Compound & Symmetry & System & Functional & Result \\
\hline
Be$_{2}$Ru & P6$_{3}$/mmc, No. 194 & - & r2SCAN & absorption of a small sphere in water (400 to 700 nm) 12 μm²/μm³; absorption of a small sphere in water (700 to 1350 nm) 3.6 μm²/μm³ \\
Al$_{3}$Sc$_{2}$N$_{5}$ & Imm2, No. 44 & - & PBEsol & volume 11.8 Å³/atom \\
C$_{11}$H$_{11}$FN$_{2}$O & P2$_{1}$, No. 4 & - & r2SCAN+rVV10 & energy above hull 243 meV/atom; cohesive energy 4.95 eV/atom; density 1.49 g/cm³ \\
CaAgSb & Pnma & (101) surface, ending in Sb over Ca, from the bulk band edges & r2SCAN & surface ionization energy 3.01 eV \\